formula  space group  functional  remark  result
Ti2WAl5  Pmm2, No. 25  PBEsol  -  volume of the conventional unit cell 123.1 Å³; number of atoms in the cell 8
KLiCdSe2  C2/m  SevenNet-0 (machine-learned potential)  -  unit cell volume (Z = 4) 577.5 Å³
antifluorite Li2Te  Fm-3m, No. 225  PBEsol  -  volume of the unit cell 268.1 Å³; number of formula units Z 4; volume per atom 22.34 Å³
Hg6S2Te3Se  P1  HSE06  -  unit-cell volume (12 atoms) 372.1 Å³; volume per atom 31.01 Å³
TeS2  P-3m1, No. 164  HSE06+D3  -  unit cell volume 68.58 Å³; number of atoms in the cell 3
CaBiO(PO4)  P21/c  r2SCAN  -  volume of the conventional unit cell 472.6 Å³; number of formula units Z 4
PbSi5  C2/m  optB88-vdW  -  unit cell volume (Z = 4) 559.1 Å³
IrPt5  P4/mmm, No. 123  HSE06  -  unit cell volume (Z = 1) 89.71 Å³
Ca2MgCdF8  Pmm2  PBE+D3(BJ)  -  unit cell volume 152.6 Å³; number of formula units Z 1
Cs2Cu7Se6  C222, No. 21  r2SCAN  -  volume of the conventional unit cell 673.8 Å³; number of atoms in the cell 30
Sr8Sb3As  Amm2, No. 38  MACE-MPA-0 (machine-learned potential)  -  cell volume V 882.7 Å³; number of formula units Z 2
B2 MgY  -  optB88-vdW  -  cell volume 55.15 Å³; number of atoms in the cell 2
Na2SnZrSe4  P2/m, No. 10  OFR2  -  cell volume V 192.0 Å³; number of atoms in the cell 8
Li3MnNb4O12  P1, No. 1  r2SCAN  -  unit-cell volume 217.4 Å³; number of formula units Z 1
Nb2V2Au3  P3m1  r2SCAN  not the ground state; doubtful  cell volume V (7 atoms) 119.9 Å³; volume per atom 17.13 Å³
wurtzite CoO  P63mc, No. 186  r²SCAN+rVV10  -  unit cell volume (Z = 2) 45.60 Å³